Calculated properties

r²SCAN predicts that hexagonal YNiGa [P-62m, no. 189] has a hull distance of 31 meV atom⁻¹, a cohesive energy per atom of 4.50 eV/atom, a total DOS at the Fermi energy of 0.77 per eV per atom, an unenhanced Sommerfeld coefficient γ of 5.46 mJ/(mol K²) and a density of 6.81 g/cm3. r²SCAN predicts that orthorhombic V<sub>4</sub>CAs<sub>2</sub> [Pbam, no. 55] has a hull distance of 44 meV atom⁻¹, a cohesive energy per atom of 5.17 eV/atom, a total DOS at the Fermi energy of 0.54 per eV per atom, an unenhanced Sommerfeld coefficient γ of 8.96 mJ/(mol K²) and a density of 6.65 g/cm3. r²SCAN predicts that tetragonal SrMgAgSn<sub>2</sub> [I-4m2, no. 119] has a hull distance of 0.0 meV atom⁻¹, a cohesive energy per atom of 3.05 eV/atom, a total DOS at the Fermi energy of 0.22 per eV per atom, an unenhanced Sommerfeld coefficient γ of 2.60 mJ/(mol K²), a density of 5.72 g/cm3 and a heat of formation with spin-orbit effects included of -0.469 eV/atom. PBEsol+DMFT predicts that VZr2Se3S3 [P1] has a γ of 41.724 mJ/(mol K²). r²SCAN predicts that tetragonal LaRhGa [P4/nmm, no. 129] has a hull distance of 44 meV atom⁻¹, a cohesive energy per atom of 4.91 eV/atom, a total DOS at the Fermi energy of 0.81 per eV per atom, an unenhanced Sommerfeld coefficient γ of 5.73 mJ/(mol K²) and a density of 7.66 g/cm3. PET-MAD, harmonic, at constant volume, on a structure that the potential relaxed and DFT didn't gives monoclinic Pd<sub>3</sub>InAs<sub>3</sub> [Pm, no. 6] a constant-volume heat capacity C<sub>V</sub> at 298 K (MLIP, harmonic approximation) of 165.9 J/(mol K). r²SCAN predicts that orthorhombic Y<sub>3</sub>Pt<sub>2</sub>Si<sub>3</sub> [Cmcm, no. 63] has a hull distance of 1 meV atom⁻¹, a cohesive energy per atom of 5.91 eV/atom, a total DOS at the Fermi energy of 0.25 per eV per atom, an unenhanced Sommerfeld coefficient γ of 4.72 mJ/(mol K²), a density of 7.85 g/cm3 and a heat of formation with spin-orbit effects included of -1.187 eV/atom. PBEsol+DMFT predicts that TiTa4Fe5 [P4/mmm] (-2.4% biaxial strain in the (001) plane) has a γ of 61.65 mJ/(mol K²). PBEsol+DMFT at 600 K with a fixed double counting gives tetragonal Ni<sub>2</sub>Pt<sub>3</sub> [I4/mmm, no. 139] a magnetic-ion PDOS normalized to the total DOS at the poorer DMFT gap edge (0 when the gap is absent or determined by a wide band) of 0.00 % and an electronic heat capacity coefficient by DMFT of 33.5 mJ/(mol K²). r²SCAN predicts that CuSiP2 [I-42d] has a hull distance of 68 meV atom⁻¹, a cohesive energy per atom of 4.01 eV/atom, a total DOS at the Fermi energy of 0.59 per eV per atom, an unenhanced Sommerfeld coefficient γ of 5.52 mJ/(mol K²) and a density of 3.60 g/cm3. PBEsol+DMFT predicts that a (1 1 0) slab of cubic WMn<sub>2</sub>Ga [Fm-3m, no. 225] (film 4.1 angstroms in thickness) has a γ of 63.20 mJ/(mol K²). PBEsol+DMFT predicts that IrCoAl2 [P4/mmm] (+2% biaxial strain in the (001) plane) has a γ of 6.712 mJ/(mol K²). r²SCAN predicts that Pd13Te3 [Fd-3m] has a hull distance of 9 meV atom⁻¹, a cohesive energy per atom of 3.97 eV/atom, a total DOS at the Fermi energy of 0.54 per eV per atom, an unenhanced Sommerfeld coefficient γ of 20.3 mJ/(mol K²), a density of 11.22 g/cm3 and a heat of formation with spin-orbit effects included of -0.206 eV/atom. r2SCAN+U predicts that cubic PbVO3 [Pm-3m] has a hull distance of 90 meV atom⁻¹, a total DOS at the Fermi energy of 0.30 per eV per atom, an unenhanced Sommerfeld coefficient γ of 3.50 mJ/(mol K²), a density of 8.72 g/cm3 and a heat of formation with spin-orbit effects included of -1.920 eV/atom. r²SCAN gives tetragonal PuCuAsF [P4/nmm, no. 129] a hull distance of 0.0 meV atom⁻¹, a cohesive energy per atom of 4.62 eV/atom, a total DOS at the Fermi energy of 0.10 per eV per atom, an unenhanced Sommerfeld coefficient γ of 0.92 mJ/(mol K²), a density of 10.09 g/cm3 and a heat of formation with spin-orbit effects included of -1.872 eV/atom. PBEsol+DMFT gives rhombohedral ordered MnSi<sub>0.75</sub>Ge<sub>0.25</sub> [R3, no. 146] a γ of 12.018 mJ/(mol K²). r²SCAN gives pyrite-type SnN<sub>2</sub> a lattice vibrational entropy at 50 K of 1.8 J/(mol K), a lattice vibrational entropy at 100 K of 9.0 J/(mol K), a lattice vibrational entropy at 200 K of 26.7 J/(mol K), a lattice vibrational entropy at 298 K of 44.4 J/(mol K), a lattice vibrational entropy at 600 K of 86.1 J/(mol K) and a lattice vibrational entropy at 1000 K of 121.5 J/(mol K). r²SCAN predicts that Cu3Al [Pm-3n] has a hull distance of 51 meV atom⁻¹, a cohesive energy per atom of 3.97 eV/atom, a total DOS at the Fermi energy of 0.29 per eV per atom, an unenhanced Sommerfeld coefficient γ of 2.68 mJ/(mol K²) and a density of 7.39 g/cm3. r²SCAN gives orthorhombic ScGa<sub>3</sub>Al<sub>2</sub> [Cmmm, no. 65] a hull distance of 80 meV atom⁻¹, a cohesive energy per atom of 3.55 eV/atom, a total DOS at the Fermi energy of 0.31 per eV per atom, an unenhanced Sommerfeld coefficient γ of 4.32 mJ/(mol K²) and a density of 5.07 g/cm3. r²SCAN predicts that NiV4S8 [P63/mmc] has a hull distance of 39 meV atom⁻¹, a cohesive energy per atom of 4.63 eV/atom, a total DOS at the Fermi energy of 0.12 per eV per atom, an unenhanced Sommerfeld coefficient γ of 3.6 mJ/(mol K²) and a density of 4.07 g/cm3. PBEsol+DMFT gives tetragonal Co<sub>8</sub>RhPt [P4/m, no. 83] a γ of 148.2 mJ/(mol K²). r²SCAN predicts that hexagonal Y<sub>3</sub>Ir<sub>2</sub>PdSn<sub>3</sub> [P-62m, no. 189] has a hull distance of 21 meV atom⁻¹, a cohesive energy per atom of 5.42 eV/atom, a total DOS at the Fermi energy of 0.38 per eV per atom, an unenhanced Sommerfeld coefficient γ of 8.01 mJ/(mol K²), a density of 9.69 g/cm3 and a heat of formation with spin-orbit effects included of -0.912 eV/atom. r²SCAN gives orthorhombic Ca<sub>2</sub>AlGe [Amm2, no. 38] a hull distance of 32 meV atom⁻¹, a cohesive energy per atom of 3.48 eV/atom, a total DOS at the Fermi energy of 0.28 per eV per atom, an unenhanced Sommerfeld coefficient γ of 2.64 mJ/(mol K²) and a density of 2.83 g/cm3. r²SCAN predicts that monoclinic La<sub>3</sub>Ir<sub>4</sub>Al<sub>7</sub> [C2/m, no. 12] has a hull distance of 79 meV atom⁻¹, a cohesive energy per atom of 5.50 eV/atom, a total DOS at the Fermi energy of 0.49 per eV per atom, an unenhanced Sommerfeld coefficient γ of 16.2 mJ/(mol K²), a density of 8.48 g/cm3 and a heat of formation with spin-orbit effects included of -0.814 eV/atom. PBEsol+DMFT predicts that tetragonal BaRu<sub>2</sub>BGe<sub>2</sub> [P4/mmm, no. 123] has a γ of 4.776 mJ/(mol K²). Measurements on HfO2 (phase not stated) at ambient pressure find a standard entropy of 59.3 J/(mol K) (298 K). PET-OMAD-S (machine-learned potential) predicts that tetragonal HfO<sub>2</sub> (hafnium oxide) [P4<sub>2</sub>/nmc, no. 137] (under an applied pressure of 2.5 GPa) has an entropy (298.15 K) of 60.84 J/(mol K). r²SCAN gives monoclinic V<sub>4</sub>Cr<sub>2</sub>C<sub>3</sub>As<sub>3</sub> [C2/c, no. 15] a hull distance of 117 meV atom⁻¹, a cohesive energy per atom of 5.19 eV/atom, a total DOS at the Fermi energy of 0.52 per eV per atom, an unenhanced Sommerfeld coefficient γ of 14.6 mJ/(mol K²) and a density of 6.70 g/cm3. r2SCAN+rVV10 gives GdNpSe4 [Imm2] a hull distance of 33 meV atom⁻¹, a cohesive energy per atom of 5.05 eV/atom, a total DOS at the Fermi energy of 0.55 per eV per atom, an unenhanced Sommerfeld coefficient γ of 7.74 mJ/(mol K²), a density of 7.88 g/cm3 and a heat of formation with spin-orbit effects included of -1.682 eV/atom. r²SCAN gives hexagonal Pd<sub>2</sub>SnTe [P-6m2, no. 187] a hull distance of 6 meV atom⁻¹, a cohesive energy per atom of 3.89 eV/atom, a total DOS at the Fermi energy of 0.34 per eV per atom, an unenhanced Sommerfeld coefficient γ of 3.20 mJ/(mol K²), a density of 9.11 g/cm3 and a heat of formation with spin-orbit effects included of -0.446 eV/atom. PET-OMAD-S (machine-learned potential) gives SrSe [P63/mmc] a min. optical phonon freq. at Γ (imag. as negative) of 81.18 cm-1, an average linear CTE at 300 K of 15.22 10⁻⁶/K, a linear thermal expansion coefficient perpendicular to the c axis at 300 K of 14.16 10⁻⁶/K, a CTE ∥ c at 300 K of 17.36 10⁻⁶/K, a Gruneisen gamma at 300 K of 1.474 and a heat capacity C<sub>p</sub> at 300 K of 49.56 J/(mol K). r²SCAN predicts that monoclinic ordered Ba<sub>2.5</sub>Sr<sub>0.5</sub>Ag<sub>2</sub> [C2/m, no. 12] has a hull distance of 54 meV atom⁻¹, a cohesive energy per atom of 2.51 eV/atom, a total DOS at the Fermi energy of 0.65 per eV per atom, an unenhanced Sommerfeld coefficient γ of 7.60 mJ/(mol K²) and a density of 5.06 g/cm3. PBEsol predicts that BeCuAlSe3 [Cm] has a min. optical phonon freq. at Γ (imag. as negative) of 68.48 cm-1, an average linear CTE at 300 K of 6.799 10⁻⁶/K, a Gruneisen gamma at 300 K of 0.825, a heat capacity C<sub>p</sub> at 300 K of 132.66 J/(mol K) and an entropy (298.15 K) of 179.22 J/(mol K).